DFT results

formula & symmetry & case & functional & result & observed \\
\hline
Na₂Bi₂V₃F₁₇ & P-1 & - & r2SCAN+rVV10 & theoretical density 4.68 g/cm3; cohesive energy (E_coh) 4.56 eV per atom & - \\
TlPbF₃ & Pnma & - & r2SCAN+rVV10 & theoretical density 8.43 g/cm3; decomposition energy ΔEd (compound minus competing phases) 49 meV atom⁻¹; cohesive energy (E_coh) 3.88 eV per atom & - \\
Rb₂PtC₂ & P-3m1 & - & r2SCAN+rVV10 & theoretical density 5.05 g/cm3; cohesive energy (E_coh) 4.77 eV per atom & - \\
dicobalt phosphide (Co₂P) & P4/nmm & - & r2SCAN+rVV10 & theoretical density 7.67 g/cm3; decomposition energy ΔEd (compound minus competing phases) 92 meV atom⁻¹; cohesive energy (E_coh) 4.88 eV per atom; DOS at EF 0.36 per eV per atom & Co2P (C23, Pnma): density 7.5 g/cm³ \\
IrBO₃ & R-3c & - & DFT-r2SCAN & theoretical density 9.05 g/cm3; decomposition energy ΔEd (compound minus competing phases) 102 meV atom⁻¹; cohesive energy (E_coh) 5.96 eV per atom & - \\
Li₃MgPt₂Ge₂ & R3m & - & DFT-PBEsol & theoretical density 8.55 g/cm3; DOS at EF 0.32 per eV per atom & - \\
NaPrTe₂ & Fd-3m & - & DFT-PBE & theoretical density 5.06 g/cm3; decomposition energy ΔEd (compound minus competing phases) -59 meV atom⁻¹ & - \\
NaMn₂F₇ & C2/c & - & r2SCAN+U & theoretical density 3.04 g/cm3 & - \\
KIn(SeO₃)₂ & P-3 & - & DFT-r2SCAN & theoretical density 3.90 g/cm3; decomposition energy ΔEd (compound minus competing phases) 126 meV atom⁻¹; cohesive energy (E_coh) 3.79 eV per atom & - \\
ZnGa₂P₄ & C2 & - & DFT-r2SCAN & theoretical density 3.95 g/cm3; decomposition energy ΔEd (compound minus competing phases) 18 meV atom⁻¹; cohesive energy (E_coh) 3.38 eV per atom & - \\
IrSi₃P₃ & Cm & - & r2SCAN+rVV10 & theoretical density 5.28 g/cm3; decomposition energy ΔEd (compound minus competing phases) -111 meV atom⁻¹; cohesive energy (E_coh) 5.20 eV per atom & - \\
Mg₂MnOF₄ & Pnnm & - & r2SCAN+U & theoretical density 3.63 g/cm3; decomposition energy ΔEd (compound minus competing phases) 63 meV atom⁻¹ & - \\
cesium silver bismuth chloride double perovskite & Fm-3m & - & vdW-DF3-opt2 & theoretical density 4.28 g/cm3; decomposition energy ΔEd (compound minus competing phases) -14 meV atom⁻¹ & - \\
MnIrF₆ & R-3 & - & DFT-r2SCAN & theoretical density 6.01 g/cm3; DOS at EF 0.47 per eV per atom & - \\
PdCuAl₂ & Fm-3m & - & r2SCANh & theoretical density 6.86 g/cm3 & - \\
Cs2RbCeCl6 & Fm-3m & - & DFT-r2SCAN & theoretical density 2.94 g/cm3; decomposition energy ΔEd (compound minus competing phases) 44 meV atom⁻¹; cohesive energy (E_coh) 3.82 eV per atom & - \\
Cs₂SrH₂F₂ & Pbam & - & r2SCAN+rVV10 & theoretical density 3.81 g/cm3; decomposition energy ΔEd (compound minus competing phases) 81 meV atom⁻¹; cohesive energy (E_coh) 3.35 eV per atom & - \\
CsRbW₄O₁₂ & F-43m & - & DFT-PBE & theoretical density 6.710 g/cm3; average nearest-neighbor distance 2.095 Å; unit cell dimension a 10.43 Å; average distance d_avg from Cs to the 6 nearest atoms 3.290 Å; average distance d_avg from Rb to the 6 nearest atoms 3.281 Å & - \\
BiAl3O6 & P-3 & - & r2SCAN+D4 & theoretical density 5.62 g/cm3; decomposition energy ΔEd (compound minus competing phases) 73 meV atom⁻¹ & - \\
Ra4CuO5 & Immm & - & r2SCAN+rVV10 & theoretical density 8.64 g/cm3; decomposition energy ΔEd (compound minus competing phases) 3 meV atom⁻¹; cohesive energy (E_coh) 4.80 eV per atom & - \\
K₂MnTiBr₆ & Pmc2₁ & - & r2SCAN+U+rVV10 & theoretical density 3.67 g/cm3; decomposition energy ΔEd (compound minus competing phases) 21 meV atom⁻¹ & - \\
Y(OH)3·H2O & Pc & - & r2SCAN+rVV10 & theoretical density 3.38 g/cm3; cohesive energy (E_coh) 4.54 eV per atom & - \\
Mn₂Be₂Al & I4/mmm & - & DFT-r2SCAN & theoretical density 4.16 g/cm3; decomposition energy ΔEd (compound minus competing phases) 425 meV atom⁻¹; cohesive energy (E_coh) 3.38 eV per atom; DOS at EF 0.38 per eV per atom & - \\
KCuZnS₂ & I-4m2 & - & DFT-r2SCAN & theoretical density 3.86 g/cm3; cohesive energy (E_coh) 3.33 eV per atom & KCuZnS2 (tetragonal, I4/mmm): density 3.78 g/cm³ (calculated from X-ray cell) \\
Ba₂Ir₄B & Imm2 & non-spin-polarized & DFT-r2SCAN & theoretical density 12.34 g/cm3; cohesive energy (E_coh) 5.85 eV per atom; DOS at EF 0.46 per eV per atom & - \\
PbMg₃Se₄ & Pm-3m & - & r2SCAN+rVV10 & theoretical density 5.37 g/cm3; cohesive energy (E_coh) 3.57 eV per atom; DOS at EF 0.015 per eV per atom & - \\
cesium tetrafluoroaurate (CsAuF₄) & I4/mcm & - & r2SCAN+rVV10 & theoretical density 5.49 g/cm3; decomposition energy ΔEd (compound minus competing phases) 30 meV atom⁻¹; cohesive energy (E_coh) 3.32 eV per atom & - \\
ordered GeTe₀.₅S₀.₅ & Pmc2₁ & - & DFT-PBE & theoretical density 4.87 g/cm3; decomposition energy ΔEd (compound minus competing phases) 54 meV atom⁻¹; cohesive energy (E_coh) 3.36 eV per atom & - \\
cesium tantalate (CsTaO₃) & C2/m & - & DFT-r2SCAN & theoretical density 6.76 g/cm3; cohesive energy (E_coh) 6.28 eV per atom & - \\
Cs₂SnI₃Br₃ & Pmn2₁ & - & r2SCAN+rVV10 & theoretical density 4.70 g/cm3; decomposition energy ΔEd (compound minus competing phases) 10 meV atom⁻¹; cohesive energy (E_coh) 2.80 eV per atom & - \\
Zr4C3O & Pm-3m & - & DFT-r2SCAN & theoretical density 6.78 g/cm3; decomposition energy ΔEd (compound minus competing phases) 42 meV atom⁻¹; cohesive energy (E_coh) 7.55 eV per atom; DOS at EF 0.24 per eV per atom & - \\
Gd6CoSi3 & Immm & - & DFT-r2SCAN & theoretical density 7.46 g/cm3; decomposition energy ΔEd (compound minus competing phases) 58 meV atom⁻¹; cohesive energy (E_coh) 4.83 eV per atom; DOS at EF 0.46 per eV per atom & - \\